According to HSE, NaAlSi<sub>2</sub>C<sub>3</sub> (P4<sub>2</sub>/mmc) has a calculated least direct gap of 1.64 eV.
According to HSE, Cs<sub>6</sub>HgCl<sub>8</sub> (R-3) has a calculated least direct gap of 4.44 eV, a calculated band gap with spin-orbit coupling of 4.37 eV and a calculated least direct gap with spin-orbit coupling of 4.41 eV.
According to HSE, CuGaI<sub>4</sub> (I-4) has a calculated least direct gap of 3.04 eV and a calculated band gap with spin-orbit coupling of 2.72 eV.
According to HSE, C5H5NO5S (P212121) has a calculated least direct gap of 6.37 eV and a calculated band gap with spin-orbit coupling of 6.25 eV.
At the HSE level, NaTeF<sub>5</sub> (Pnma) shows a calculated least direct gap of 6.91 eV, a calculated band gap with spin-orbit coupling of 6.80 eV and a calculated least direct gap with spin-orbit coupling of 6.80 eV.
According to HSE, C<sub>8</sub>H<sub>12</sub>FeKN<sub>8</sub> (C2/c) has a calculated least direct gap of 3.08 eV.
At the HSE level, LiTiPdGa (F-43m) shows a calculated least direct gap of 1.67 eV and a calculated band gap with spin-orbit coupling of 1.13 eV.
At the HSE level, RbK(NO3)2 (C2/c) shows a calculated least direct gap of 5.15 eV and a calculated band gap with spin-orbit coupling of 5.15 eV.